First-principles data

Calculations on TaCo2Cu (space group P4/mmm) with DFT-r2SCAN (remark: With all its spins parallel, the crystal lies 4.2 meV per spin above this order in r2SCAN, which is far less than in the model. So its spins don't follow the model, and none of these values can be relied on) yield an average Co spin magnetic moment within the atomic sphere of 0.50 μB.